{"formula": "lanthanum nickel cadmium antimonide La2NiCdSb4", "sg": "#115", "xc": "DFT (PBE)", "unit cell volume [Å³]": 209.9, "number of atoms in the cell": 8}
{"formula": "Pb2HfTiO6", "sg": "P4/mmm", "xc": "PBE+U", "unit cell volume [Å³]": 135.2, "number of atoms in the cell": 10, "volume per atom [Å³]": 13.52}
{"formula": "NaCo(HCO2)3", "sg": "C2", "xc": "r²SCAN+U", "unit cell volume (56 atoms) [Å³]": 727.4}
{"formula": "Ga7P5Sb2", "sg": "#160", "xc": "r²SCAN+D4", "unit-cell volume (hexagonal axes) [Å³]": 935.3, "number of atoms in the cell": 42}
{"formula": "SnSi2O6", "sg": "#21", "xc": "rigid-ion Morse (force field)", "unit cell volume [Å³]": 302.6, "number of formula units Z": 2}
{"formula": "intermetallic Li2Ni11CdBi7", "sg": "#6", "xc": "DFT (PBE)", "unit cell volume [Å³]": 370.4, "number of atoms in the cell": 21}
{"formula": "AgPF4", "sg": "P4/mmm", "xc": "PET-OMAD-S (machine-learned potential)", "volume of the conventional unit cell [Å³]": 74.14, "number of formula units Z": 1}
{"formula": "HgZn3S4", "sg": "Pmn21", "xc": "DFT (r2SCAN)", "unit-cell volume [Å³]": 336.0, "number of atoms in the cell": 16, "volume per atom [Å³]": 21.00}
{"formula": "magnesium zinc telluride MgZnTe2", "sg": "#156", "xc": "PET-OMAD-S+D3(BJ) (machine-learned potential)", "unit cell volume [Å³]": 235.1, "number of formula units Z": 2}
{"formula": "scandium indium telluride ScInTe2", "sg": "#166", "xc": "SCAN", "unit cell volume (hexagonal axes, Z = 3) [Å³]": 370.7}
{"formula": "nickel sulfide Ni9S10", "sg": "#164", "xc": "DFT (PBE)", "unit cell volume [Å³]": 317.7, "number of atoms in the cell": 19}
{"formula": "boron monoselenide", "sg": "#166", "xc": "rev-vdW-DF2", "volume of the conventional unit cell (hexagonal axes) [Å³]": 195.6, "number of formula units Z": 6}